DFT results

* NaHgF3 (R3c): r²SCAN+D3(BJ)-ATM cell volume (hexagonal axes, Z = 6) 434.9 Å³, volume per atom 14.50 Å³
* rhombohedral SrMgS₂ (R-3m, No. 166): PBE unit cell volume (hexagonal axes, 12 atoms) 271.5 Å³
* tetragonal AgCu₂AsTe₄ (I-42m, No. 121): HSE06 cell volume (Z = 2) 451.3 Å³
* orthorhombic MgAgZn₂Te₄ (Ama2, No. 40): PET-MAD-S 1.6 (machine-learned potential) cell volume (32 atoms) 971.3 Å³, volume per atom 30.35 Å³
* tetragonal W₂Pt (I4/mcm, No. 140): AM05 cell volume (12 atoms) 192.2 Å³
* LiCo2Ge (Fm-3m): r²SCAN-L unit-cell volume (16 atoms) 172.5 Å³, volume per atom 10.78 Å³
* B19 AuCd (Pmma): PBE cell volume (4 atoms) 77.64 Å³
* rhombohedral Co₃Sn₄ (R-3m, No. 166): r2SCAN cell volume (hexagonal axes, Z = 3) 386.4 Å³, volume per atom 18.40 Å³
* Ba2ScSbO6 (Fm-3m): N12 volume of the conventional unit cell (Z = 4) 542.7 Å³, volume per atom 13.57 Å³
* orthorhombic TaV₂C₂ (Immm, No. 71): rVV10 unit cell volume (Z = 2) 116.2 Å³, volume per atom 11.62 Å³
* tetragonal Fe₁₄BeZn (P4/mmm, No. 123): r2SCAN volume of the conventional unit cell (Z = 1) 185.6 Å³, volume per atom 11.60 Å³
* triclinic CaB₂ZrS₃O₃ (P1, No. 1): PBEsol unit cell volume (10 atoms) 149.3 Å³
* trigonal Pd₃TeSe₅ (P3m1, No. 156): BEEF-vdW unit cell volume (9 atoms) 197.1 Å³
* zircon-type YAsO₄ (I4₁/amd, No. 141): RPBE volume of the conventional unit cell (Z = 4) 333.8 Å³
* orthorhombic CsK₂InP₂ (Ibam, No. 72): r²SCAN+rVV10 unit cell volume 810.2 Å³, number of atoms in the cell 24
* trigonal LiZr₂S₃ (P3₁, No. 144): r2SCAN unit-cell volume (36 atoms) 627.1 Å³, volume per atom 17.42 Å³